Computed values

Crystal  Space group  Theory  ω_p [eV]  r.m.s. Fermi speed [×10⁵ m/s]  ρ_0λ product [×10⁻¹⁶ Ω m²]  ħω_p,min [eV]  ω_p,max [eV]  ρλ product along the best axis [×10⁻¹⁶ Ω m²]
CuPt3Sc3Ge2  P-62m, hexagonal  r²SCAN  3.82  4.69  16.6  2.57  5.54  8.24
Cu7Pd2Ca3  R-3m, rhombohedral  r²SCAN  4.81  5.98  13.4  4.74  4.85  13.4
Rh5ScY2Si2  P4/mbm, tetragonal  r²SCAN  3.88  6.11  20.7  1.52  6.36  8.02
Ru3Sc2Y  P4/mmm, tetragonal  r²SCAN  6.71  6.37  7.62  6.26  6.92  7.19